Within r²SCAN, YV6Sn2Ge4 (space group P6/mmm) is found to have a shear modulus of 102 GPa, an elastic modulus (E) of 249 GPa, a Poisson ratio (ν) of 0.22, a mass density of 7.22 g/cm3, a K of 147 GPa and an A_U of 0.08.
Measurements on Ti3InN (cubic, Pm-3m) find a density of 6.15 g/cm³ (X-ray density). Within r²SCAN, Ti3InN (space group Cmmm) is found to have a shear modulus of 67.3 GPa, an elastic modulus (E) of 173 GPa, a Poisson ratio (ν) of 0.29, a mass density of 5.93 g/cm3 and a K of 136 GPa.
MnNiP2 (space group Pmc21) was studied in r²SCAN, where its shear modulus equals 98.2 GPa, its elastic modulus (E) equals 218 GPa, its Poisson ratio (ν) equals 0.11, its mass density equals 6.02 g/cm3, its K equals 88.5 GPa and its A_U equals 0.27.
Within r²SCAN, Ni3CdGe2 (space group P6/mmm) is found to have a shear modulus of 62 GPa and an elastic modulus (E) of 163 GPa.
Within r²SCAN, VRuRh6 (space group P4/mmm) is found to have a shear modulus of 162 GPa, an elastic modulus (E) of 405 GPa, a Poisson ratio (ν) of 0.25, a mass density of 11.7 g/cm3, a K of 274 GPa and an A_U of 0.32.
Bi2GaO5 (space group C2/c) was studied in r²SCAN, where its shear modulus equals 34.5 GPa, its elastic modulus (E) equals 91.4 GPa, its Poisson ratio (ν) equals 0.33, its mass density equals 7.61 g/cm3, its K equals 83.8 GPa and its A_U equals 1.1.
Mg3IrO6 (space group R-3) was studied in r²SCAN, where its shear modulus equals 70 GPa and its elastic modulus (E) equals 180 GPa.
Within r²SCAN, YPtAsO6 (space group P312) is found to have a shear modulus of 80 GPa and an elastic modulus (E) of 209 GPa.
Within r²SCAN, Mo2Rh3Ir3 (space group Amm2) is found to have a shear modulus of 173 GPa, an elastic modulus (E) of 442 GPa, a Poisson ratio (ν) of 0.28, a mass density of 15.8 g/cm3, a K of 331 GPa and an A_U of 0.08.
Within r²SCAN, quaternary Heusler VFeCoAl (space group F-43m) is found to have a shear modulus of 125 GPa, an elastic modulus (E) of 304 GPa, a Poisson ratio (ν) of 0.22, a mass density of 6.80 g/cm3, a K of 181 GPa and an A_U of 0.13.
ZnInON (space group Pca21) was studied in r²SCAN, where its shear modulus equals 47.3 GPa, its elastic modulus (E) equals 127 GPa, its Poisson ratio (ν) equals 0.35, its mass density equals 6.38 g/cm3, its K equals 137 GPa and its A_U equals 0.06.
BiFe7(PO4)8 (space group P1) was studied in r2SCAN+U, where its shear modulus equals 13 GPa and its elastic modulus (E) equals 26 GPa.
Sn2TaNbS4 (space group P-6m2) was studied in r²SCAN, where its shear modulus equals 33.1 GPa, its elastic modulus (E) equals 87.0 GPa, its Poisson ratio (ν) equals 0.31, its mass density equals 6.30 g/cm3, its K equals 78.0 GPa and its A_U equals 4.5.
Ni6GaSi (space group P4/mmm) was studied in r²SCAN, where its shear modulus equals 109 GPa and its elastic modulus (E) equals 281 GPa.
Within r²SCAN, Mg2Ni2Ge3 (space group C2/m) is found to have a shear modulus of 43.0 GPa, an elastic modulus (E) of 113 GPa, a Poisson ratio (ν) of 0.31, a mass density of 5.93 g/cm3, a K of 98.8 GPa and an A_U of 0.55.
Within r²SCAN, Ca3YSn8P8 (space group R-3m) is found to have a shear modulus of 21 GPa and an elastic modulus (E) of 56 GPa.